Simulation summary

- Ga3ScO6 (Cm, monoclinic): DFT-PBEsol min. Ga–1NN distance 1.835 angstrom, longest Ga–X distance (X = first-shell neighbor) 2.101 angstrom